When Ti5Si4 (101) on an AlF3 (01-12) substrate is calculated with r2SCAN+rVV10, the shortest interatomic distance across the interface is 2.01 angstrom and the interfacial dipole is -1.28 eV.
When Sr2OsN4 (space group P2_1/m, no. 11) is calculated with r2SCAN shifted to the HSE06 gap, the optical absorption edge at 1 μm⁻¹ (direct transitions only) is 3.11 eV, the calculated optical absorption onset relative to Eg is 0.37 eV, the optical absorption edge at 10 μm⁻¹ (direct transitions only) is 3.44 eV, the α_dir(589 nm) is 0.00 per μm and the limiting efficiency of a 0.5-micrometre-thick solar cell based on the direct absorption spectrum is 3.3 %.
When the (001) face of Co5Pt2 (space group C2/m, no. 12) is calculated with DFT (r2SCAN), the work function is 4.55 eV.
We ran r2SCAN+rVV10 shifted to the HSE06 gap on La3ScSe6 (space group Pnnm, no. 58) and found that its calculated optical absorption onset relative to Eg is 0.76 eV, its optical absorption edge at 10 μm⁻¹ (direct transitions only) is 2.74 eV, its α_dir(589 nm) is 2.0 per μm and its limiting efficiency of a 0.5-micrometre-thick solar cell based on the direct absorption spectrum is 14.0 %.
When CePrO2Te (space group I4mm, no. 107) is calculated with DFT (r2SCAN) (remark: 4f levels left out), the energy above the convex hull is 0.0 meV per atom, the ρ is 6.73 g/cm^3, the net magnetic moment excluding Pr 4f moments is 1 μB per formula unit and the SOC-corrected formation energy is -3.165 eV per atom.
When Y4Ge5Si2 (space group C222_1, no. 20) is calculated with DFT (r2SCAN), the bulk modulus is 82 GPa.
When ZrRuPt2 (space group P4/mmm, no. 123) is calculated with DFT (r2SCAN), the spectral reflectance R(λ) at 450 nm is 57 %, the spectral reflectance R(λ) at 550 nm is 56 %, the spectral reflectance R(λ) at 633 nm is 49 % and the spectral reflectance R(λ) at 650 nm is 48 %.
We ran r2SCAN+D4 on Mn4Nb2O9 (space group P-3c1, no. 165) and found that its formation energy per atom is -2.49 eV per atom.
When PbNb3S6 (space group P6_3/mcm, no. 193) is calculated with DFT (r2SCAN), the formation energy per atom is -1.23 eV per atom.
When InCrFCl2 (space group P4/mmm, no. 123) is calculated with PBEsol+DMFT, the largest local d moment surviving at long times in the paramagnet is 3.909 Bohr magnetons and the largest equal-time local magnetic moment of any d shell is 3.944 Bohr magnetons.
When TiCrFeAl (space group F-43m) is calculated with DFT (r2SCAN), the formation energy per atom is -0.27 eV per atom.
We ran DFT (r2SCAN) on SrLa3In2 (space group Pmm2, no. 25) (remark: metallic, and in good metals electrons carry most of the heat) and found that its B/G is 1.81, its longitudinal sound velocity vL is 3.34 km s⁻¹, its S-wave velocity VS is 1.88 km s⁻¹, its average sound velocity is 2.10 km s⁻¹, its Debye temperature TD is 193 K and its κ_min is 0.38 W/m-K.
When Sr2MgP2 (space group Ibam, no. 72) is calculated with r2SCAN+rVV10, the energy above the convex hull is 25 meV per atom, the cohesion energy is 3.77 eV per atom and the ρ is 3.30 g/cm^3.
We ran DFT (r2SCAN) on LiBa2Si3 (space group Fddd, no. 70) and found that its average partial charge on lithium by Bader partitioning is 0.84 e, its average partial charge on barium by Bader partitioning is 1.20 e and its average partial charge on silicon by Bader partitioning is -1.08 e.
When Au2Sb2Te (space group Cmc2_1, no. 36) is calculated with r2SCAN+rVV10, the elastic constant C44 is 6.9 GPa, the elastic constant C55 is 17.9 GPa and the elastic constant C66 is 14.9 GPa.
We ran DFT (r2SCAN) on ScTiCr4 (space group I-4m2) and found that its dNN(Cr–Cr) is 2.47 angstrom, its distance between the nearest titanium and chromium atoms is 2.77 angstrom and its distance between the nearest scandium and chromium atoms is 2.89 angstrom.
When Sr2NpVO6 (space group P2_1/c, no. 14) is calculated with hybrid DFT (HSE06), the calculated electronic band gap is 1.91 eV.
We ran r2SCAN+rVV10 on Rb3PbCl5 (space group Pnma, no. 62) and found that its Rb phonon band center is 77 cm-1, its Pb phonon band center is 64 cm-1 and its Cl phonon band center is 130 cm-1.
We ran DFT (r2SCAN) on La6Co3Ag (space group P2_1/m, no. 11) and found that its magnetic moment is 0.00 μB per atom.
When RhCu4Zn (space group C2/m) is calculated with DFT (r2SCAN), the formation energy per atom is -0.09 eV per atom.
We ran DFT (r2SCAN) on Pa2NiSi3 (space group Pmm2, no. 25) and found that its ρ × λ (worst axis) is 26.0 ×10⁻¹⁶ Ω m².
We ran DFT (r2SCAN) on YTa7O19 (space group P-6c2) and found that its B/G is 3.55, its longitudinal sound velocity vL is 5.78 km s⁻¹, its S-wave velocity VS is 2.62 km s⁻¹, its average sound velocity is 2.95 km s⁻¹, its Debye temperature TD is 380 K and its κ_min is 1.1 W/m-K.
We ran DFT (LDA) on NbPd (space group P4/nmm, no. 129) and found that its elastic stiffness c44 is 95.94 GPa.
We ran r2SCAN+rVV10 on the 2D heterostructure MoSeS/WS2 and found that its interlayer binding energy per unit area is 17.7 meV/Å², its interlayer distance is 3.41 angstrom and its interfacial dipole is 0.0282 eV.